Calculated properties

Fe$_2$Mn$_3$Ni (C2/m, monoclinic) by SOGGA11 (remark: not the ground state; doubtful) => cell volume per atom 11.6 Å3/atom
C19H15BrO3 (P-1) by HSE06 => calculated E$_g$ 3.03 eV